DFT results

formula & symmetry & theory & result \\
\hline
Li11Hf10O12N9 & Immm & DFT-HSE06 & cell volume V 858.5 Å³; number of atoms in the cell 84; volume per atom 10.22 Å³ \\
SnO & Pnma & rev-vdW-DF2 & cell volume V (Z = 4) 153.5 Å³; volume per atom 19.18 Å³ \\
As₂HfPdSr & I4̄m2 & r2SCAN+rVV10 & cell volume V (10 atoms) 225.7 Å³; volume per atom 22.57 Å³ \\
NaTe₂Tl & P6̄m2 & DFT-PBEsol & cell volume V (Z = 1) 137.1 Å³; volume per atom 34.27 Å³ \\
InO₆Pb₂Sb & P4/mmm & MACE-MPA-0 (machine-learned potential) & cell volume V 143.9 Å³; number of atoms in the cell 10 \\
Hg₄S₃Te₃Zn₂ & P3m1 & PET-OMat-S+D3(BJ) (machine-learned potential) & cell volume V 336.9 Å³; number of atoms in the cell 12; volume per atom 28.08 Å³ \\
AlGaO₃ & P2/m & GAM & cell volume V 146.8 Å³; number of formula units Z 2 \\
cadmium difluoride & P4₂/mnm & PET-OMAD-S (machine-learned potential) & cell volume V (6 atoms) 91.91 Å³ \\
YFeSi & P4/nmm & PET-OMat-S (machine-learned potential) & cell volume V 106.1 Å³; number of atoms in the cell 6 \\
A15 AuTa₃ & Pm3̄n & PET-MAD-S 1.6 (machine-learned potential) & cell volume V 141.5 Å³; number of atoms in the cell 8 \\
Ba₂Te₄Zr & P2₁/m & r2SCAN+rVV10 & cell volume V (Z = 2) 557.8 Å³ \\
metallic silver & Fm3̄m & DFT-r2SCAN & cell volume V (4 atoms) 69.15 Å³ \\